Computed values

Compound & Symmetry & Theory & Remark & Magnetic moment [Bohr magnetons per atom] \\
\hline
Y$_{6}$Ni$_{23}$ & R3m & r2SCAN meta-GGA & the magnetic order is undecided & 0.24 \\